Calculated properties

Formula, Functional, Remark, Schottky barrier Φn [eV], Schottky barrier Φp [eV]
ScAlN2(010) [Pmc21] [wurtzite (10-10)] with a LaSb(100) [Fm-3m] overlayer, r2SCAN+rVV10 with HSE06 band edges, this method failed a lab check: a barrier's change between two metals on one substrate, 2.11, 2.10
TiSi2 deposited on Ge(100), r2SCAN with HSE06 band edges, -, 0.39, 0.26
monolayer Sb2Te3 on Bi(0001), r2SCAN+rVV10 with HSE06 band edges, "this method failed a lab check: a barrier's change between two contacts, against spectra", -0.237, 0.971
Ba2BiSbO6(11-20) [R-3] with a PtAl(110) [P213] overlayer, r2SCAN+rVV10 with HSE06 band edges, this method failed a lab check: a barrier's change between two metals on one substrate, 0.970, 1.73